Simulation summary

* orthorhombic Sr2SnO4 in Cmce, orthorhombic, oxygen 1s core state, reference: IrO2, in space group 136: r2SCAN binding energy with respect to the top of the valence band 527.75 eV, XPS binding energy shift -2.25 eV, initial-state contribution to the core-level shift -3.91 eV, BE shift due to core-hole screening 1.66 eV
* orthorhombic YMoFe11 in Imm2, orthorhombic: r2SCAN+DMFT at 600 K with a fixed double counting magnetic-ion PDOS normalized to the total DOS at the poorer DMFT gap edge (0 when the gap is absent or determined by a wide band) 0.00 %, mean persistent Fe moment (DMFT) 1.22 μ_B
* trigonal Sc2C in P-31m, trigonal: r2SCAN interstitial electron count per f.u. 0.22
* silver subfluoride (Ag2F): r2SCAN net spin moment 0.00 μB/atom